Formula & Space group & Theory & Result \\
\hline
GaSnBrCl2 & P2_1/m & r²SCAN+rVV10 & energy above hull 136 meV/atom; cohesive energy 2.99 eV/atom; density 3.47 g/cm³; formation energy with spin-orbit coupling -0.863 eV/atom \\
CaPt4Ag & F-43m & DFT (PBEsol) & lattice constant a 7.484 Å; density 14.71 g/cm³; mean distance to the nearest neighbour 2.796 Å \\